Computed values

Q: What does vdW-DF3-opt2 give for CuAu5 (space group Cmmm)?
A: The volume is 17 Å3/atom.